First-principles data

r²SCAN+rVV10 gives a (100)-oriented surface of orthorhombic KZnInSbAs (space group Pnma) a surface energy γ of 0.55 J m⁻².
Measurements on Sn (I41/amd) find a mean surface energy of 0.69 J/m². DFT (r2SCAN) predicts that the (101) surface of beta-Sn (space group I41/amd) has a surface energy γ of 0.46 J m⁻².
DFT (r2SCAN) predicts that a (110)-oriented surface of tetragonal Ag₃Hg₂In₃Te₈ (space group P4̄) has a surface energy γ of 0.25 J m⁻².
r²SCAN+U gives a (010)-oriented surface of orthorhombic Cr₂SnTeO₈ (space group Cmmm) (terminated by 2 O, with Cr₂SnTeO₄ beneath) a surface energy γ of 0.91 J m⁻².
DFT (r2SCAN) predicts that a (201)-oriented surface of orthorhombic Ni₂ZnGe₃ (space group C222₁) (nonmagnetic calculation) has a surface energy γ of 1.19 J m⁻².
DFT (r2SCAN) gives a (101̄1)-oriented surface of rhombohedral ScHf₄N₅ (space group R3̄m) (terminated by a half layer of Sc, with N beneath) a surface energy γ of 2.54 J m⁻².
r²SCAN+rVV10 gives a (103̄)-oriented surface of monoclinic Sb₃AsTe₆ (space group P2₁/m) a surface energy γ of 0.21 J m⁻².
DFT-PBEsol gives a (112̄0)-oriented surface of trigonal InB₃N₄ (space group P3m1) (5.5 Å thick) (remark: doubtful: the cells may differ in a second way, such as a distortion that only some of them made, so their differences needn't come from the stated change) a surface energy γ of -1.47 J m⁻².